Sr2AgIn6 (space group P-3m1) by r²SCAN => electrons per atom (filled shells, Ag 4d) 9.8, band centre from the Fermi level (filled shells, Ag 4d) -4.99 eV, electrons per atom (filled shells, In 5s) 1.3, band centre from the Fermi level (filled shells, In 5s) -5.18 eV, electrons per atom (filled shells, In 5p) 2.2, band centre from the Fermi level (filled shells, In 5p) -2.58 eV
Sn₂Cr₃Se₈ (space group C2/m), at 300 K by r²SCAN => cubic forces at classical thermal displacements percent of harmonic 21, four phonon percent of heat carrying phonons scattering 7, tunnelling percent of conductivity 5
PaCr₂ZnO₈ (space group F222) by r²SCAN+U => field gradient Vzz (Zn) 2.69 ×10²¹ V/m², field gradient's asymmetry (Zn) 0.13, quadrupole coupling size (Zn) 7.94 MHz, highest NQR line (Zn) 2.37 MHz
Mg4Co7As6 (space group Im-3m) by r²SCAN => shear modulus 84.7 GPa, Young's modulus 208 GPa, Poisson ratio 0.23, density 6.91 g/cm³, hydrostatic bulk modulus 126 GPa, universal anisotropy index 0.01